Calculations on trigonal dysprosium magnesium sulfide DyMg2S3 (P-3m1, No. 164) with r2SCAN+rVV10 yield a smallest principal value of ħω_p of 1.25 eV, a second-highest principal plasma energy divided by the highest of 1, a planar-surface αs of 65 %, a luminous transmittance in daylight (10 nm film) of 83 %, a plasmonic figure of merit −ε′/ε″ at 1550 nm of 5.34 and a R at 1550 nm of 67 %.
With r2SCAN+rVV10, we obtain for InTe (Fm-3m) a smallest principal value of ħω_p of 6.73 eV, a second-highest principal plasma energy divided by the highest of 1, a planar-surface αs of 38 %, a luminous transmittance in daylight (10 nm film) of 29 %, a plasmonic figure of merit −ε′/ε″ at 633 nm of 0.00 and a R at 633 nm of 29 %.
With r²SCAN, we obtain for Hf4Ta3Mo4Os (R3m) (wavelength: 633, thickness: 10) a smallest principal value of ħω_p of 3.33 eV, a second-highest principal plasma energy divided by the highest of 1, a R at 633 nm of 63 %, a plasmonic figure of merit −ε′/ε″ at 633 nm of 0.00, a CIELAB lightness of 84 and a colour coordinate a* of -1.
Calculations on tetragonal SFMO (I4/m, No. 87) with r²SCAN yield a smallest principal value of ħω_p of 2.85 eV, a second-highest principal plasma energy divided by the highest of 0.98, a planar-surface αs of 73 %, a luminous transmittance in daylight (200 nm film) of 37 %, a plasmonic figure of merit −ε′/ε″ at 555 nm of 0.00 and a R at 555 nm of 14 %.
With r²SCAN, we obtain for ScTiN2 (R-3m) a smallest principal value of ħω_p of 5.61 eV, a second-highest principal plasma energy divided by the highest of 1, a planar-surface αs of 46 %, a luminous transmittance in daylight (200 nm film) of 1 %, a plasmonic figure of merit −ε′/ε″ at 555 nm of 0.00 and a R at 555 nm of 19 %.
With GGA-PBEsol, we obtain for Ge3Te2Cl6 (P-3) (wavelength: 555, thickness: 200) a smallest principal value of ħω_p of 0.00 eV, a second-highest principal plasma energy divided by the highest of 1, a R at 555 nm of 22 %, a plasmonic figure of merit −ε′/ε″ at 555 nm of 0.00, a CIELAB lightness of 52 and a colour coordinate a* of -4.
Calculations on orthorhombic Cu2In6O5Br5 (Pmmn, No. 59) with r²SCAN yield a smallest principal value of ħω_p of 0.31 eV, a second-highest principal plasma energy divided by the highest of 0.98, a planar-surface αs of 71 %, a plasmonic figure of merit −ε′/ε″ at 555 nm of 0.00 and a R at 555 nm of 13 %.
Calculations on Sr3LaNi4H12 (Im-3m) with r²SCAN yield a smallest principal value of ħω_p of 4.19 eV, a second-highest principal plasma energy divided by the highest of 1, a planar-surface αs of 57 %, a luminous transmittance in daylight (200 nm film) of 0.00 %, a plasmonic figure of merit −ε′/ε″ at 555 nm of 0.00 and a R at 555 nm of 30 %.
With r²SCAN, we obtain for cubic Cs12K3Au4 intermetallic (Im-3m, No. 229) a smallest principal value of ħω_p of 1.37 eV, a second-highest principal plasma energy divided by the highest of 1, a planar-surface αs of 64 %, a luminous transmittance in daylight (10 nm film) of 89 %, a plasmonic figure of merit −ε′/ε″ at 633 nm of 0.85 and a R at 633 nm of 42 %.